crystal  symmetry  method  shear modulus [GPa]  tensile modulus [GPa]  Poisson's ratio σ  density [g/cm^3]  bulk modulus −V(∂P/∂V) [GPa]  universal anisotropy index A^U
tetragonal Ga2 Ni9 Ru1  P4/mmm  DFT-r2SCAN  92.5  241  0.30  9.46  205  0.87